Simulation summary

cadmium diarsenide (CdAs2) (#98) / LDA / conventional cell volume 286.4 Å³ / number of atoms in the cell 12
Gd2W4O15 (#2) / r2SCAN / conventional cell volume (63 atoms) 965.2 Å³